Task: estimate the r²SCAN+rVV10 result for glassy Ga2O3-In2O3-ZnO (molar ratio 63.6:23.4:13.1) (remark: a learned potential made the glass).
Answer: density 5.631 g/cm³, Young's modulus 105.813 GPa, mean coordination of the cations 4.739, mean bond length 1.964 Å and formation energy -1.922 eV/atom

Task: estimate the r²SCAN+D4 result for Hg9Y2Ge4F24 [P-1].
Answer: density 7.23 g/cm³, energy above competing phases 34 meV/atom and states at Fermi level 0.05 per eV per atom

Q: What does DFT-r2SCAN give for glassy Ni53Ir29Si5N13 (at.%) (remark: a learned potential made the glass)?
A: The density is 12.718 g/cm³, the mean coordination is 10.747, the mean bond length is 2.506 Å and the formation energy is 0.142 eV/atom.

Q: What does DFT-r2SCAN give for PbSnZnBeP4 [I-4]?
A: The density is 5.005 g/cm³, the mean distance to the nearest neighbour is 2.311 Å, the lattice constant a is 5.570 Å, the lattice constant c is 11.21 Å and the mean distance from the P site to its 4 nearest neighbours is 2.427 Å.